At the PET-MAD-S 1.6 (machine-learned potential) level, Ge2N2O (Cmc21) (+1.5% [100] uniaxial strain, lateral dimensions fixed) shows an elastic strain energy of 1.689 meV per atom and a tension-positive uniaxial stress of 2.632 GPa. At the r²SCAN level, the (001) surface of ScPdP (Pnma) (14.9 Å film) shows a surface energy of 1.9 J m⁻².